{"compound": "Ga2 In1 P3", "space_group": "Pmm2", "method": "PBEsol", "unit cell volume [Å³]": 261.2, "number of formula units Z": 2}
{"compound": "AuGe13Si17P", "space_group": "Pm", "method": "r2SCAN", "unit cell volume (32 atoms) [Å³]": 676.2}
{"compound": "C1 N2 V1 Zr2", "space_group": "P3m1", "method": "r2SCAN", "unit cell volume (6 atoms) [Å³]": 67.07}
{"compound": "ferroelectric LiNbO3", "space_group": "R3c", "method": "revPBE+D3", "unit cell volume (hexagonal axes) [Å³]": 315.0, "number of formula units Z": 6, "volume per atom [Å³]": 10.50}
{"compound": "Mg2 O3 Zn1", "space_group": "P-6m2", "method": "optB86b-vdW", "unit cell volume (Z = 2) [Å³]": 135.4}
{"compound": "Cu1 Rb2 S4 Ta1", "space_group": "F222", "method": "r2SCAN+rVV10", "unit cell volume (64 atoms) [Å³]": 1754, "volume per atom [Å³]": 27.40}
{"compound": "ordered Cd0.25Zn0.75Se", "space_group": "I-42m", "method": "PBEsol", "unit cell volume [Å³]": 379.9, "number of atoms in the cell": 16}
{"compound": "C15 CaAl2", "space_group": "Fd-3m", "method": "r2SCAN", "unit cell volume [Å³]": 508.6, "number of atoms in the cell": 24}
{"compound": "Hf3 Mo4 N4 Ti1", "space_group": "I4mm", "method": "HSE06", "unit cell volume [Å³]": 305.3, "number of atoms in the cell": 24}
{"compound": "ZnBeS2", "space_group": "P3m1", "method": "r2SCAN", "unit cell volume [Å³]": 68.00, "number of formula units Z": 1}
{"compound": "Ag11Be2Al11Te24", "space_group": "C2", "method": "HSEsol", "unit cell volume (Z = 2) [Å³]": 2789}
{"compound": "Cs1 K1 Lu2 O1 P2", "space_group": "I4mm", "method": "PBEsol", "unit cell volume (14 atoms) [Å³]": 355.0, "volume per atom [Å³]": 25.35}
{"compound": "Co1 Ni1 Pt2 Si4", "space_group": "Pm", "method": "PBEsol", "unit cell volume [Å³]": 105.9, "number of atoms in the cell": 8}
{"compound": "Ir1 Pt1 W2", "space_group": "Pmm2", "method": "r2SCAN", "unit cell volume (4 atoms) [Å³]": 60.40}
{"compound": "Co1 Pt1 Zn1 Zr1", "space_group": "I-4m2", "method": "MS-B86bl", "unit cell volume (8 atoms) [Å³]": 122.6}
{"compound": "Ag1 Rh1 Sc2", "space_group": "P4/mmm", "method": "LDA", "unit cell volume (Z = 1) [Å³]": 68.14}
{"compound": "Ag3Sn5P6", "space_group": "R3m", "method": "r2SCAN", "unit cell volume (hexagonal axes, 42 atoms) [Å³]": 885.4}
{"compound": "Cd1 Mo1 O6 Si1", "space_group": "P312", "method": "PBE", "unit cell volume [Å³]": 104.5, "number of formula units Z": 1, "volume per atom [Å³]": 11.61}
{"compound": "O6 Sr2 Ti1 Zr1", "space_group": "P4/mmm", "method": "PBEsol", "unit cell volume [Å³]": 130.0, "number of formula units Z": 1}
{"compound": "Ru5Ni", "space_group": "Cmmm", "method": "SevenNet-0 (machine-learned potential)", "unit cell volume (Z = 2) [Å³]": 162.1}
{"compound": "Mg4N2Te", "space_group": "Fd-3m", "method": "r2SCAN+rVV10", "unit cell volume [Å³]": 943.6, "number of formula units Z": 8}
{"compound": "As2 O1 Sr4", "space_group": "I4/mmm", "method": "r2SCAN+rVV10", "unit cell volume (Z = 2) [Å³]": 379.5, "volume per atom [Å³]": 27.11}
{"compound": "S1 Sn1", "space_group": "Pnma", "method": "PBEsol", "unit cell volume (8 atoms) [Å³]": 187.8, "volume per atom [Å³]": 23.48}
{"compound": "L12 TaRh3", "method": "WC", "unit cell volume [Å³]": 57.37, "number of atoms in the cell": 4}